First-principles data

spinel CdSc2Se4, V(Se) by r2SCAN+rVV10 with HSE06 band edges (remark: further charges may be stable) → (2+/0) defect level above the top of the valence band 1.00 eV, (2+/0) defect level below the bottom of the conduction band 0.35 eV
NaClF6 (C2/m) by r2SCAN shifted to the HSE06 gap → refractive index along the b axis at 589 nm 1.78, n (λ = 589 nm, E at 8° to c) 1.79, refractive index n for 589 nm light polarised nearly normal to the b–c plane 1.80
Ba2CuO3 (Immm), O 1s photoelectron line by HSE06 → BE relative to the VBM 526.49 eV
Na2Gd2Ti3O10 (I4/mmm) by r2SCAN → Néel temperature 2.0 K, magnetic ordering temperature in the mean-field approximation 3.6 K, paramagnetic Curie temperature θp -4.8 K, spin-wave bandwidth 0.27 meV, maximum magnon velocity 0.11 km s⁻¹
LaCuO3 (Pbcm) by r2SCAN shifted to the HSE06 gap → refractive index along the a axis at 589 nm 2.27, refractive index along the b axis at 589 nm 2.47, real part of the refractive index for E ∥ c at 589 nm 2.88
Cd-doped Rh at 700 K by r2SCAN → grain boundary segregation free energy -0.625 eV, GB segregation energy at the energetically preferred site -0.918 eV, excess volume per solute atom 4.739 Å3
Ni(111) on Y2SiO5(−111) (X2 oxyorthosilicate structure) by r2SCAN+rVV10 (remark: this method failed a lab check: a work of adhesion's change between two substrates) → W_sep 1.21 J m⁻², Wad (capped at 2γ_metal) 1.21 J m⁻², wetting angle 121 °
La8Zn2Sn (C2/m) by r2SCAN → intraband plasma frequency 2.43 eV, rms electron group velocity at EF 2.77 ×10⁵ m/s, product of electrical resistivity ρ and carrier mean free path λ 24.5 ×10⁻¹⁶ Ω m², smallest principal plasma frequency 2.01 eV, maximum Drude plasma frequency 2.74 eV, ρλ product along the best axis 18.9 ×10⁻¹⁶ Ω m²